## AgNiF6 (R-3)
r²SCAN+U results
highest phonon frequency: 608 cm-1
mean phonon frequency: 278 cm-1
Debye temperature of the mean phonon frequency: 534 K
widest phonon gap: 62 cm-1
zero point energy: 51.7 meV/atom
isochoric specific heat at 298 K: 0.599 J/(g K)

## GeTeSe (P1)
r²SCAN+rVV10 results
highest phonon frequency: 297 cm-1
highest longitudinal phonon frequency at gamma: 296 cm-1
mean phonon frequency: 137 cm-1
Debye temperature of the mean phonon frequency: 262 K
widest phonon gap: 23 cm-1
zero point energy: 25.4 meV/atom

## Ag$_2$As$_2$Se$_5$ (C2/m)
r²SCAN+rVV10 results
highest phonon frequency: 281 cm-1

## MnSe2O5 (C2/c)
r²SCAN+U results
highest phonon frequency: 908 cm-1
highest longitudinal phonon frequency at gamma: 906 cm-1
mean phonon frequency: 337 cm-1
Debye temperature of the mean phonon frequency: 646 K
widest phonon gap: 70 cm-1
zero point energy: 62.6 meV/atom

## Cu$_2$MgSn$_3$S$_8$ (R-3m)
DFT (r2SCAN) results
highest phonon frequency: 370 cm-1
mean phonon frequency: 208 cm-1
Debye temperature of the mean phonon frequency: 399 K
widest phonon gap: 0 cm-1
zero point energy: 38.7 meV/atom
isochoric specific heat at 298 K: 0.415 J/(g K)

## GaCr(BO$_3$)$_2$ (R-3)
r²SCAN+U results
highest phonon frequency: 1387 cm-1
highest longitudinal phonon frequency at gamma: 1387 cm-1
mean phonon frequency: 570 cm-1
Debye temperature of the mean phonon frequency: 1093 K
widest phonon gap: 283 cm-1
zero point energy: 106.0 meV/atom

## TmP$_5$ (P2$_1$/m)
DFT (r2SCAN) results
highest phonon frequency: 509 cm-1
mean phonon frequency: 272 cm-1
Debye temperature of the mean phonon frequency: 522 K
widest phonon gap: 91 cm-1
zero point energy: 50.6 meV/atom
isochoric specific heat at 298 K: 0.391 J/(g K)

## Sr$_2$GaNbO$_6$ (C2/m)
DFT (r2SCAN) results
highest phonon frequency: 835 cm-1
mean phonon frequency: 320 cm-1
Debye temperature of the mean phonon frequency: 615 K
widest phonon gap: 110 cm-1
zero point energy: 59.6 meV/atom
isochoric specific heat at 298 K: 0.460 J/(g K)

## Na2HfSi2O7 (P-1)
DFT (r2SCAN) results
highest phonon frequency: 1147 cm-1
highest longitudinal phonon frequency at gamma: 1147 cm-1
mean phonon frequency: 427 cm-1
Debye temperature of the mean phonon frequency: 818 K
widest phonon gap: 136 cm-1
zero point energy: 79.3 meV/atom

## MnV$_2$TeO$_7$ (P-1)
r²SCAN+U results
highest phonon frequency: 933 cm-1
highest longitudinal phonon frequency at gamma: 933 cm-1
mean phonon frequency: 376 cm-1
Debye temperature of the mean phonon frequency: 722 K
widest phonon gap: 44 cm-1
zero point energy: 70.0 meV/atom

## Ba$_3$BiO$_3$Cl$_3$ (Pnma)
r²SCAN+rVV10 results
highest phonon frequency: 616 cm-1
mean phonon frequency: 189 cm-1
Debye temperature of the mean phonon frequency: 362 K
widest phonon gap: 105 cm-1
zero point energy: 35.1 meV/atom
isochoric specific heat at 298 K: 0.292 J/(g K)

## ScPt$_2$Si (Cmcm)
DFT (r2SCAN) results
highest phonon frequency: 403 cm-1
mean phonon frequency: 187 cm-1
Debye temperature of the mean phonon frequency: 359 K
widest phonon gap: 64 cm-1
zero point energy: 34.8 meV/atom
isochoric specific heat at 298 K: 0.198 J/(g K)